| Formula | Space group | System | Theory | Remark | Result |
|---|---|---|---|---|---|
| Sr2MnSnSe5 | #36 | - | r²SCAN+rVV10 | - | ∂E_g/∂p -46.2 meV/GPa; calculated band-gap deformation potential dE_g/d ln V 1.73 eV; calculated logarithmic volume derivative of the minimum direct bandgap 1.92 eV; slope of ln(magnetic moment) vs. ln(volume) 0.12; hydrostatic bulk modulus 37.5 GPa |
| GdInTeSe | #160 | - | r²SCAN+rVV10 | - | net spin moment 0.00 Bohr magnetons per atom |
| BaTl3 | #63 | - | DFT-r2SCAN | - | mean Bader charge on barium atoms 1.21 e; mean Bader charge on thallium atoms -0.40 e |
| gallium antimonate (GaSbO4) | #14 | (11-1) face | DFT-r2SCAN | - | specific surface energy 1.20 J/m^2 |
| a-Ta–Hf–O (18.2 at.% Ta, 12.1 at.% Hf and 69.7 at.% O) | - | - | r²SCAN+rVV10 | a learned potential made the glass | mass density (ρ) 8.360 g cm⁻³; modulus of elasticity 119.928 GPa; mean cation coordination number 6.022; mean bond length ⟨d⟩ 2.028 Å; formation energy relative to the pure elements -3.284 eV per atom |
| Cu2InGaSe4 | #121 | - | DFT-r2SCAN | - | u_rms of Cu along c at 298 K 0.139 Å; square root of the mean-square displacement (MSD) of Cu along an axis normal to c at 298 K 0.130 Å; u_rms of In along c at 298 K 0.112 Å; square root of the mean-square displacement (MSD) of In along an axis normal to c at 298 K 0.104 Å; u_rms of Ga along c at 298 K 0.100 Å; square root of the mean-square displacement (MSD) of Ga along an axis normal to c at 298 K 0.099 Å |
| BaBeCl4 | #52 | - | DFT-HSE06 | - | calculated energy band gap 6.88 eV |
| E-phase TiNiSi | - | dilute B_Si | DFT-r2SCAN | - | ΔH_soln (at solute saturation) 0.75 eV; volume change -7.3 Å³ per solute atom |
| TiNb3O6 | #148 | evaluated at temperature T = 600 K | r²SCAN+U | - | cubic anharmonic force as a percentage of the harmonic force at classical thermal displacements 18; four-phonon percentage of the total scattering rate of heat-carrying phonons 5; tunnelling contribution as a percentage of thermal conductivity 9 |
| Pd3CrS4 | P-43m | - | DFT-r2SCAN | - | per-atom electron population of the occupied Pd(4d) states 9.0; E_F-referenced center of mass of the occupied Pd 4d partial DOS -3.26 eV; per-atom electron population of the occupied Cr(3d) states 5.2; E_F-referenced center of mass of the occupied Cr 3d partial DOS -3.05 eV; per-atom electron population of the occupied S(3p) states 4.4; E_F-referenced center of mass of the occupied S 3p partial DOS -4.56 eV |
| ZnO(10-10) with a GdScO3(110) overlayer | - | - | r²SCAN+rVV10 | - | W_sep 1.65 J/m^2; shortest distance across the interface 1.96 Å; interface dipole Δ -0.79 eV |
| CuGa5S8 | C2 | - | DFT-r2SCAN | - | stiffness coefficient c44 43.7 GPa; stiffness coefficient c55 19.4 GPa; stiffness coefficient c66 44.0 GPa; stiffness coefficient c15 0.3 GPa; stiffness coefficient c25 0.0 GPa; stiffness coefficient c35 -0.2 GPa |